Calculated properties

Within vdW-DF2, monoclinic ordered YAl0.5In0.5O3 (Cm) is found to have a formation energy referenced to the P63cm phases of YInO3 and YAlO3 of -4.306 meV per atom.